Calculated properties

Calculations on MAX-phase Ti2GaN with r²SCAN yield a resistivity ρ at 300 K of 22.0 μΩ-cm.

With r²SCAN, we obtain for TiNb5Al2C4 (P3m1) a resistivity ρ at 300 K of 51.6 μΩ-cm.

With r²SCAN, we obtain for RhTe (P63/mmc) a resistivity ρ at 300 K of 25.0 μΩ-cm.

With r²SCAN, we obtain for CsCl-type YMg a resistivity ρ at 300 K of 31.0 μΩ-cm.